Q: What does PBE give for zinc-blende InSb (F-43m)?
A: The volume of the conventional unit cell (8 atoms) is 295.9 Å³ and the volume per atom is 36.99 Å³.

Task: estimate the PBE result for calcium magnesium nitride (P-3m1).
Answer: volume of the conventional unit cell (Z = 1) 66.97 Å³

Task: estimate the r2SCAN+rVV10 result for C6H22N4OS3Sn (P-1).
Answer: volume of the conventional unit cell 703.7 Å³, number of formula units Z 2 and volume per atom 9.510 Å³

Q: What does r2SCAN give for V8C3O (P2)?
A: The volume of the conventional unit cell (12 atoms) is 127.9 Å³.